Computed values

crystal, space group, functional, result
Fr2Tl3Pb, C2/c, DFT (r2SCAN), Tl 6s partial density of states at the Fermi level per eV per Tl atom 0.031; Tl 6p partial density of states at the Fermi level per eV per Tl atom 0.49; Pb 6s partial density of states at the Fermi level per eV per Pb atom 0.023; Pb 6p partial density of states at the Fermi level per eV per Pb atom 0.58
Sr4Cu2Au5, P2/m, DFT (r2SCAN), Sr 4d partial density of states at the Fermi level per eV per Sr atom 0.35; Cu 3d partial density of states at the Fermi level per eV per Cu atom 0.058; Au 5d partial density of states at the Fermi level per eV per Au atom 0.037
Ru3MnCu3CaO12, R-3, r2SCAN+U, Ca 3d partial density of states at the Fermi level per eV per Ca atom 0.037; Cu 3d partial density of states at the Fermi level per eV per Cu atom 0.041; Mn 3d partial density of states at the Fermi level per eV per Mn atom 0.46; Ru 4d partial density of states at the Fermi level per eV per Ru atom 1.16; O 2p partial density of states at the Fermi level per eV per O atom 0.18
Rh6NiCr, P4/mmm, DFT (r2SCAN), Cr 3d partial density of states at the Fermi level per eV per Cr atom 0.62; Ni 3d partial density of states at the Fermi level per eV per Ni atom 0.93; Rh 4d partial density of states at the Fermi level per eV per Rh atom 0.88